Task: estimate the DFT-r2SCAN result for orthorhombic Al5 Re3 Sm4 [C222₁, orthorhombic].
Answer: unit-cell volume 958.6 Å³ and number of atoms in the cell 48

Task: estimate the DFT-r2SCAN result for bcc thorium.
Answer: conventional cell volume (2 atoms) 64.92 Å³

Task: estimate the PET-MAD-S 1.6+D3(BJ) (machine-learned potential) result for tetragonal Ag1 Li2 Nb1 S4 [P4̄2m, tetragonal].
Answer: unit cell volume (Z = 1) 214.4 Å³

Q: What does DFT-PBEsol give for tetragonal B1 Mg2 Pd2 Pt4 [I4/mmm, tetragonal]?
A: The cell volume V is 259.4 Å³ and the number of atoms in the cell is 18.

Task: estimate the MS2 result for FeB-type MnB [Pnma].
Answer: conventional cell volume 65.92 Å³ and number of atoms in the cell 8

Q: What does DFT-PBE give for tetragonal Fe1 Hf10 Sb5 [I422, tetragonal]?
A: The volume of the unit cell is 672.6 Å³ and the number of atoms in the cell is 32.

Task: estimate the r²SCAN+rVV10 result for trigonal Bi1 I3 Se2 Sn2 [P3m1, trigonal].
Answer: cell volume V (Z = 1) 278.6 Å³

Task: estimate the DFT-r2SCAN result for D022 TaNi₃ [I4/mmm, tetragonal].
Answer: unit cell volume 96.06 Å³ and number of atoms in the cell 8

Q: What does DFT-r2SCAN give for ScAl13N14 [P3]?
A: The unit cell volume is 298.2 Å³ and the number of atoms in the cell is 28.

Task: estimate the DFT-r2SCAN result for Sr2Ag6GaAl [C2/m].
Answer: unit-cell volume 475.4 Å³ and number of formula units Z 2

Task: estimate the r²SCAN+rVV10 result for CsCdI3 [P63/mmc].
Answer: unit cell volume (Z = 2) 418.4 Å³ and volume per atom 41.84 Å³

Task: estimate the DFT (LDA) result for AuCrS2 [R-3m].
Answer: cell volume (hexagonal axes, 12 atoms) 208.7 Å³

Q: What does r²SCAN+D3(BJ) give for TaTiVSnS8 [P2/m]?
A: The volume of the unit cell is 242.7 Å³ and the number of formula units Z is 1.

Task: estimate the DFT-r2SCAN result for ThVN3 [Pm-3m].
Answer: cell volume V (Z = 1) 56.95 Å³

Q: What does r²SCAN+D4 give for monoclinic Ge1 Se3 Tb1 [P2₁/c, monoclinic]?
A: The volume of the conventional unit cell (Z = 4) is 498.2 Å³.

Task: estimate the PET-OMAD-S (machine-learned potential) result for orthorhombic Ge1 Sc2 Se1 Te3 [Imm2, orthorhombic].
Answer: unit cell volume 376.2 Å³ and number of formula units Z 2